Calculated properties

crystal & symmetry & functional & result \\
\hline
orthorhombic InGaAlAs$_{3}$ & Imm2 & PET-OMat-S (machine-learned potential) & cell volume V (Z = 2) 306.5 Å³; volume per atom 25.54 Å³ \\
orthorhombic indium(III) tungstate & - & r2SCAN meta-GGA & cell volume V 1274 Å³; number of formula units Z 4 \\
Mg8Hg7RhTe16 & R3m & r²SCAN+rVV10 & cell volume V (hexagonal axes) 3220 Å³; number of atoms in the cell 96 \\
tetragonal ZrSiBi & P4/nmm & r²SCAN+rVV10 & cell volume V (Z = 2) 128.1 Å³ \\
orthorhombic Ba$_{4}$CaZr$_{5}$O$_{15}$ & Cmmm & rigid-ion Morse (force field) & cell volume V (50 atoms) 731.1 Å³ \\
SnSiO4 & P321 & MACE-MPA-0+D3(BJ) (machine-learned potential) & cell volume V 466.5 Å³; number of formula units Z 4; volume per atom 19.44 Å³ \\
sulvanite Cu$_{3}$VS$_{4}$ & - & DFT (PBEsol) & cell volume V 150.8 Å³; number of formula units Z 1 \\
orthorhombic Mg$_{2}$ZnO$_{3}$ & Immm & PET-OMAD-S (machine-learned potential) & cell volume V 113.9 Å³; number of formula units Z 2 \\
tetragonal Sc$_{4}$AsTe$_{3}$ & I4/mmm & PET-MAD-S 1.6 (machine-learned potential) & cell volume V 390.3 Å³; number of atoms in the cell 16; volume per atom 24.39 Å³ \\
orthorhombic Y$_{3}$FeO$_{6}$ & Cmc2$_{1}$ & r2SCAN meta-GGA & cell volume V 531.6 Å³; number of atoms in the cell 40; volume per atom 13.29 Å³ \\
orthorhombic Cd$_{2}$SnSe$_{2}$S$_{2}$ & Fmm2 & DFT-LDA & cell volume V (Z = 4) 720.2 Å³; volume per atom 25.72 Å³ \\
monoclinic KAgCd$_{2}$Br$_{6}$ & C2/c & r²SCAN+rVV10 & cell volume V (40 atoms) 1310 Å³; volume per atom 32.76 Å³ \\
monoclinic Sr$_{3}$PdCu & P2$_{1}$/m & DFT (PBEsol) & cell volume V 317.4 Å³; number of formula units Z 2 \\
L10 MnGa & P4/mmm & DFT (PBE) & cell volume V 26.84 Å³; number of formula units Z 1; volume per atom 13.42 Å³ \\
trigonal Ti$_{2}$WS$_{2}$Se$_{4}$ & P3m1 & rev-vdW-DF2 & cell volume V 189.4 Å³; number of atoms in the cell 9 \\
tetragonal Zr$_{2}$HSe & P4/nmm & r²SCAN+rVV10 & cell volume V 132.3 Å³; number of atoms in the cell 8 \\
Sr6AsP2At3 & C2/c & HSE06 hybrid DFT & cell volume V 1750 Å³; number of atoms in the cell 48 \\
orthorhombic Sr$_{2}$TaNO$_{3}$ & Cmcm & DFT (PBEsol) & cell volume V 407.7 Å³; number of atoms in the cell 28 \\
monoclinic La$_{2}$C$_{2}$Te & C2/c & r2SCAN meta-GGA & cell volume V (Z = 4) 480.4 Å³ \\
tetragonal YSc$_{2}$N$_{3}$ & I4/mmm & DFT (PBEsol) & cell volume V 147.8 Å³; number of formula units Z 2 \\
rhombohedral Sn$_{4}$S$_{2}$SeTe & R3m & r2SCAN meta-GGA & cell volume V (hexagonal axes, 24 atoms) 661.2 Å³; volume per atom 27.55 Å³ \\
α-gallium sesquioxide & R-3c & DFT-LDA & cell volume V (hexagonal axes, 30 atoms) 287.1 Å³; volume per atom 9.570 Å³ \\
orthorhombic ZnGaAsS & Pmn2$_{1}$ & r²SCAN+rVV10 & cell volume V 167.6 Å³; number of atoms in the cell 8; volume per atom 20.95 Å³ \\
WMo3Se8 & P-6m2 & HSE06+D3(BJ) & cell volume V 226.2 Å³; number of formula units Z 1 \\